Simulation summary

We ran learned potential, on a structure that it relaxed and DFT didn't on a (001)-oriented Ru₃Ga surface (C2) and found that its MLIP adsorption energy of CO at the MLIP-relaxed geometry, without DFT relaxation is -2.02 eV.